Calculated properties

formula  space group  functional  remark  result
amorphous aluminum magnesium germanium silicon oxide (Mg/(Al+Mg+Ge+Si) = 0.17, Ge/(Al+Mg+Ge+Si) = 0.14, Si/(Al+Mg+Ge+Si) = 0.08)  -  r²SCAN+rVV10  a learned potential made the glass  dens. 3.327 g/cm3; E 129 GPa; mean cationic coordination number ⟨CN⟩ 4.53; mean bond length 1.833 Å; formation energy -2.92 eV atom⁻¹
BaPd2Au4  I4/mmm, tetragonal  r2SCAN  -  crystallographic density Dx 13.51 g/cm3; average nearest-neighbor distance ⟨dNN⟩ 2.817 Å; unit-cell edge length a 7.112 Å; c 5.532 Å; avg. NN distance at the Ba site (20 neighbors) 3.496 Å